Simulation summary

tetragonal Mg4TeSe2S [P-4m2] | r2SCAN+rVV10 | conventional cell volume 214.0 Å³ | number of formula units Z 1
rhombohedral In2GaAlAs4 [R3m] | HSE06 | conventional cell volume (hexagonal axes) 615.5 Å³ | number of atoms in the cell 24 | volume per atom 25.65 Å³
orthorhombic Sn2SSe [Pmn21] | rVV10 | conventional cell volume (8 atoms) 219.2 Å³
orthorhombic LaPaOF5 [Amm2] | r2SCAN | conventional cell volume (16 atoms) 210.1 Å³
monoclinic Cd(OH)Br (cadmium hydroxide bromide) [P21/c] | r2SCAN+rVV10 | conventional cell volume 282.6 Å³ | number of atoms in the cell 16
CaPtMnSi2 [I-4m2] | MACE-MPA-0 (machine-learned potential) | conventional cell volume (Z = 2) 170.2 Å³
tetragonal In3AlAs4 [I-42m] | PBEsol | conventional cell volume 427.9 Å³ | number of formula units Z 2 | volume per atom 26.75 Å³
monoclinic ScNbFeAl3 [Cm] | r2SCAN | conventional cell volume 383.8 Å³ | number of atoms in the cell 24 | volume per atom 15.99 Å³